We ran PBEsol+DMFT on BiSn₂AuNi₃ [P1] and found that its Sommerfeld coefficient γ is 10.059 mJ/(mol K²).
Experimentally, Co3YB2 (P6/mmm) has a Sommerfeld coefficient of 13.92 mJ/(mol K²) (specific heat). When Co₃YB₂ [P6/mmm] is calculated with r²SCAN, the distance to the convex hull is 34 meV per atom, the cohesive energy (E_coh) is 5.52 eV per atom, the density of states at the Fermi energy is 0.32 per eV per atom, the bare Sommerfeld coefficient is 4.56 mJ/(mol K²) and the calculated density is 7.40 g/cc.
We ran r²SCAN on Zr₄SiN₂ [Cmcm] and found that its CV,m at 50 K is 21.7 J/(mol K), its CV,m at 100 K is 68.6 J/(mol K), its CV,m at 200 K is 124.6 J/(mol K), its CV,m at 298 K is 147.7 J/(mol K), its CV,m at 600 K is 167.3 J/(mol K) and its CV,m at 1000 K is 171.5 J/(mol K).
When PdNiBa₂O₅ [P1̄] is calculated with PET-OMat, harmonic, at constant volume, on a structure that the potential relaxed and DFT didn't, the harmonic vibrational heat capacity at T = 298 K using a machine-learning force field (MLFF) is 185.4 J/(mol K).
When Pa2Co6C [Fm-3m] is calculated with r²SCAN, the distance to the convex hull is 77 meV per atom, the cohesive energy (E_coh) is 5.55 eV per atom, the density of states at the Fermi energy is 0.28 per eV per atom, the bare Sommerfeld coefficient is 5.94 mJ/(mol K²), the calculated density is 12.23 g/cc and the ΔEf with SOC is -0.170 eV per atom.
We ran PBEsol+DMFT on Co₅Mo [P6̄2m] and found that its Sommerfeld coefficient γ is 45.906 mJ/(mol K²).
We ran r²SCAN on Ca3Pd2Ge2 [Pbcm] and found that its distance to the convex hull is 0.0 meV per atom, its cohesive energy (E_coh) is 4.01 eV per atom, its density of states at the Fermi energy is 0.33 per eV per atom, its bare Sommerfeld coefficient is 5.39 mJ/(mol K²) and its calculated density is 5.14 g/cc.
Experiment gives Nb2C (hexagonal) a density of 7.8 g/cm³ (298 K). Experiment gives Nb2C (hexagonal, P63/mmc) a cohesive energy of 8.1 eV per atom (atomization energy from thermochemical data at 298 K). Experiment gives NbC0.5 (alloy, orthorhombic) a Sommerfeld coefficient of 0.839 mJ/(mol K²). When Nb2C [Pnma] is calculated with r²SCAN, the distance to the convex hull is 0.0 meV per atom, the cohesive energy (E_coh) is 7.42 eV per atom, the density of states at the Fermi energy is 0.20 per eV per atom, the bare Sommerfeld coefficient is 1.44 mJ/(mol K²) and the calculated density is 7.78 g/cc.
We ran r²SCAN on Pd₂Mg₃Y₂ [C2/m] and found that its distance to the convex hull is 45 meV per atom, its cohesive energy (E_coh) is 3.64 eV per atom, its density of states at the Fermi energy is 0.48 per eV per atom, its bare Sommerfeld coefficient is 7.91 mJ/(mol K²) and its calculated density is 4.93 g/cc.
When Zr₂Hf [Cmcm] is calculated with r²SCAN, the distance to the convex hull is 38 meV per atom, the cohesive energy (E_coh) is 5.91 eV per atom, the density of states at the Fermi energy is 0.69 per eV per atom, the bare Sommerfeld coefficient is 4.86 mJ/(mol K²), the calculated density is 8.64 g/cc and the ΔEf with SOC is 0.006 eV per atom.
We ran r²SCAN on Mo₅V [Cmmm] and found that its distance to the convex hull is 6 meV per atom, its cohesive energy (E_coh) is 5.54 eV per atom, its density of states at the Fermi energy is 0.49 per eV per atom, its bare Sommerfeld coefficient is 7.02 mJ/(mol K²) and its calculated density is 9.64 g/cc.
We ran r2SCAN+rVV10 on Bi₃PdSr₂ [Pmm2] and found that its distance to the convex hull is 116 meV per atom, its cohesive energy (E_coh) is 3.34 eV per atom, its density of states at the Fermi energy is 0.29 per eV per atom, its bare Sommerfeld coefficient is 4.14 mJ/(mol K²), its calculated density is 7.74 g/cc and its ΔEf with SOC is -0.672 eV per atom.
We ran r²SCAN on TiMo5Al2 [P-4m2] and found that its distance to the convex hull is 1 meV per atom, its cohesive energy (E_coh) is 5.28 eV per atom, its density of states at the Fermi energy is 0.49 per eV per atom, its bare Sommerfeld coefficient is 9.36 mJ/(mol K²) and its calculated density is 7.91 g/cc.
When AgFe₂Ti₃ [P4/mmm] is calculated with r²SCAN, the distance to the convex hull is 51 meV per atom, the cohesive energy (E_coh) is 4.50 eV per atom, the density of states at the Fermi energy is 0.59 per eV per atom, the bare Sommerfeld coefficient is 8.28 mJ/(mol K²) and the calculated density is 6.84 g/cc.
We ran PBEsol+DMFT on the (10-10) surface of NbMo2 [P-3m1] (3.9 Å film) and found that its Sommerfeld coefficient γ is 7.377 mJ/(mol K²).
We ran r²SCAN on Ga₃NbSc₄ [I4/mcm] and found that its distance to the convex hull is 0.0 meV per atom, its cohesive energy (E_coh) is 4.47 eV per atom, its density of states at the Fermi energy is 0.40 per eV per atom, its bare Sommerfeld coefficient is 7.60 mJ/(mol K²) and its calculated density is 5.19 g/cc.
When CaCuZn4 [P-6m2] (element: Zn) is calculated with r2SCAN, harmonic, at constant volume, the r²SCAN-calculated harmonic lattice heat capacity Cv at 298 K is 143.4 J/(mol K).
When amorphous Hf37La31Al25Ta7 oxide is calculated with r2SCAN+rVV10 (remark: a learned potential made the glass), the vibrational entropy at room temperature is 2.49 k_B per atom and the zero point energy EZP is 67.9 meV per atom.
We ran r²SCAN on Cu₂YCsP₂ [P3̄m1] and found that its distance to the convex hull is 0.0 meV per atom, its cohesive energy (E_coh) is 4.07 eV per atom, its density of states at the Fermi energy is 0.12 per eV per atom, its bare Sommerfeld coefficient is 1.74 mJ/(mol K²) and its calculated density is 5.20 g/cc.
When MoHfTa₂P₄ [P3m1] is calculated with PBEsol+DMFT, the Sommerfeld coefficient γ is 5.176 mJ/(mol K²).
We ran r²SCAN on rock-salt NpP and found that its distance to the convex hull is 0.0 meV per atom, its cohesive energy (E_coh) is 5.37 eV per atom, its density of states at the Fermi energy is 0.35 per eV per atom, its bare Sommerfeld coefficient is 1.64 mJ/(mol K²), its calculated density is 9.32 g/cc and its ΔEf with SOC is -1.451 eV per atom.
When Ga₅CoLa [P4/mmm] is calculated with PBEsol+DMFT, the Sommerfeld coefficient γ is 5.425 mJ/(mol K²).
When L21 Co₂TiSi (1 1 0) (8.0-Å-thick slab) is calculated with PBEsol+DMFT, the Sommerfeld coefficient γ is 15.484 mJ/(mol K²).
We ran r²SCAN on Ni₄Nb [Imma] and found that its distance to the convex hull is 58 meV per atom, its cohesive energy (E_coh) is 5.18 eV per atom, its density of states at the Fermi energy is 0.39 per eV per atom, its bare Sommerfeld coefficient is 4.65 mJ/(mol K²) and its calculated density is 9.24 g/cc.